Simulation summary

r2SCAN + spin-orbit coupling predicts that C$_{13}$H$_9$Cu$_2$N$_3$O$_4$ (Pc, no. 7) has a valence spin splitting of 5 meV and a conduction spin splitting of 0.00 meV.
DFT-r2SCAN predicts that Zr$_2$RhPt$_3$Si$_4$ (P$\bar{4}$m2, no. 115) has a volume of 16 Å³/atom.
r2SCAN+rVV10 gives LiPaCl6 (C2/m) an elastic constant (C44) of 6.3 GPa, an elastic constant (C55) of 13.6 GPa, an elastic constant (C66) of 7.3 GPa, an elastic constant (C15) of 0.2 GPa, an elastic constant (C25) of -0.6 GPa and an elastic constant (C35) of 2.2 GPa.
DFT-r2SCAN gives hcp Ag (P63/mmc) a daylight through a 10 nm film of 54 %, a width of hyperbolic range of 0.00 eV and a mean interband ε2 from 800 to 2500 nm of 0.23.